First-principles data

- tetragonal MnFePd6 in P4/mmm: r2SCAN meta-GGA width of hyperbolic range 0.00 eV, mean interband ε2 from 800 to 2500 nm 37
- triclinic NiGaO3 in P-1: r2SCAN+U and HSE06 strongest infrared line 585 cm-1, strongest infrared line's intensity 829 km/mol, total infrared intensity 3180 km/mol, highest polar longitudinal frequency 715 cm-1
- tetragonal Ti2Ga3 in P4/m: r2SCAN meta-GGA plasma frequency 3.59 eV, rms Fermi velocity 3.87 ×10⁵ m/s, resistivity times mean free path 15.8 ×10⁻¹⁶ Ω m², lowest plasma frequency 2.93 eV, highest plasma frequency 3.88 eV, resistivity times mean free path along best axis 14.5 ×10⁻¹⁶ Ω m²
- triclinic CuPO3F in P-1: HSE06 hybrid DFT calculated least direct gap 3.95 eV
- rhombohedral Si5O(PO4)6 in R-3, N replacing O, 18f (0.02, 0.82, 0.41), growth conditions giving the lowest defect formation energy: r2SCAN with HSE06 band edges formation energy with Fermi level at valence band top (charge +1) 2.49 eV, formation energy with Fermi level at valence band top (charge 0) 2.63 eV, formation energy with Fermi level at valence band top (charge -1) 5.26 eV
- triclinic CsAgPb2Cl6 in P1: HSE06 hybrid DFT calculated least direct gap 3.81 eV, calculated band gap with spin-orbit coupling 2.73 eV, calculated least direct gap with spin-orbit coupling 2.85 eV
- AgCuHgSnSe4 in I-4: GW (G0W0 from HSE06) quasiparticle weight at valence top 0.70, quasiparticle weight at conduction bottom 0.73
- Hf3Ga3Al2 in Pmmm, on the lattice of Ti3Ga3Al2: PET-OMAD-S (machine-learned potential) shear modulus (Hill average) 91.74 GPa, Young's modulus (Hill average) 234.7 GPa, Poisson's ratio (Hill average) 0.279, longitudinal speed of sound in a polycrystal 5.258 km/s, transverse speed of sound in a polycrystal 2.910 km/s, elastic Debye temperature 388.8 K
- CdPO2F in P21/m: HSE06+D3 density 4.517 g/cm³, mean distance to the nearest neighbour 1.855 Å, lattice constant a 5.835 Å, lattice constant b 3.768 Å, lattice constant c 6.753 Å, β of the conventional cell 105.7 °
- rhombohedral Ba2NiPt in R3m: r2SCAN+rVV10 resistivity times mean free path along worst axis 39.8 ×10⁻¹⁶ Ω m², spin polarisation of current -31 %
- orthorhombic Nb3MoRu2 in Cmmm: r2SCAN meta-GGA field gradient Vzz (Mo) -8.24 ×10²¹ V/m², field gradient's asymmetry (Mo) 0.06, quadrupole coupling size (Mo) 4.38 MHz, highest NQR line (Mo) 1.31 MHz, field gradient Vzz (Ru) 4.26 ×10²¹ V/m², field gradient's asymmetry (Ru) 0.07
- rhombohedral Sr6ScAl(BO3)6 in R-3: r2SCAN meta-GGA strongest infrared line 1220 cm-1, strongest infrared line's intensity 5802 km/mol, total infrared intensity 24340 km/mol, highest polar longitudinal frequency 1359 cm-1
- tetragonal La2Cu3ZnGa4 in P-4m2: r2SCAN meta-GGA resistivity times mean free path along worst axis 17.9 ×10⁻¹⁶ Ω m²
- CaLa2MgCo in P4/mmm: r2SCAN meta-GGA plasma frequency 3.18 eV, rms Fermi velocity 3.92 ×10⁵ m/s, resistivity times mean free path 21.2 ×10⁻¹⁶ Ω m², lowest plasma frequency 2.86 eV, highest plasma frequency 3.33 eV, resistivity times mean free path along best axis 19.7 ×10⁻¹⁶ Ω m²
- orthorhombic Ti3W in Cmcm: r2SCAN meta-GGA elastic constant (C11) 171 GPa, elastic constant (C12) 141 GPa, elastic constant (C13) 112 GPa, elastic constant (C22) 177 GPa, elastic constant (C23) 121 GPa, elastic constant (C33) 226 GPa
- tetragonal TlIn2Br2Cl in I4/mmm: r2SCAN+rVV10 shifted to the HSE06 gap calculated onset above band gap 0.02 eV, onset of direct absorption at 10 per μm 2.82 eV, direct absorption at 589 nm 4.4 per μm, efficiency of an ideal solar cell 0.5 μm thick by direct absorption 27.8 %
- cubic Sc2AlIn in Fm-3m: MS2 density of states within about 0.2 eV of the Fermi level 0.477 states/eV per atom, mean Fermi velocity 2.991 10⁵ m/s
- Hf2Fe3Ru in P63/mmc: r2SCAN + spin-orbit coupling magnetic anisotropy constant 2.57 MJ/m³, magnetic anisotropy energy 0.48 meV per magnetic atom, magnetic anisotropy field 8.1 T, magnetic hardness parameter 2.25, bound on the energy product 127 kJ/m³, spin magnetisation 0.80 T
- glassy silicon-nitrogen (50 at.% Si and 50 at.% N, 3.029 g/cc): r2SCAN+rVV10 (remark: a learned potential made the glass) electronic dielectric constant 6.17, static dielectric constant 11.4
- film of BaMoO3 (100) on KMgF3 (100): r2SCAN+rVV10 with HSE06 band edges (remark: this method failed a lab check: a barrier's change between two metals on one substrate) electron barrier 2.49 eV, hole barrier 7.31 eV
- dolomite (CaMg(CO3)2): r2SCAN meta-GGA band gap's slope at 300 K (by thermal expansion) -0.06 meV/K, band gap's zero point shift (by thermal expansion) -14 meV, band gap's shift at 300 K (by thermal expansion) -25 meV
- orthorhombic Ca2AlSi3 in Imm2: r2SCAN meta-GGA shear modulus 37.5 GPa, Young's modulus 93.0 GPa, Poisson ratio 0.24, density 2.52 g/cm³, hydrostatic bulk modulus 52.4 GPa, universal anisotropy index 2.3
- trigonal CaYNi2As2 in P-3m1: DFT-LDA density of states within about 0.2 eV of the Fermi level 0.442 states/eV per atom
- rhombohedral Y3MgN in R-3c: r2SCAN meta-GGA field gradient Vzz (Y) -12.9 ×10²¹ V/m², field gradient's asymmetry (Y) 0.05, field gradient Vzz (Mg) -0.14 ×10²¹ V/m², field gradient's asymmetry (Mg) 0.00, quadrupole coupling size (Mg) 0.677 MHz, highest NQR line (Mg) 0.203 MHz